Computed values

At the r2SCAN meta-GGA level, LaMg<sub>11</sub> (I4<sub>1</sub>/amd, no. 141) shows a hyperbolic window width of 0.00 eV and an avg. Im ε<sub>inter</sub> for λ from 800 to 2500 nm of 72.

At the r2SCAN meta-GGA level, Mg<sub>2</sub>Hf<sub>2</sub>Pd (I4/mmm, no. 139) shows a lowest zone-center optical phonon frequency (negative if imaginary) of 67.32 cm-1.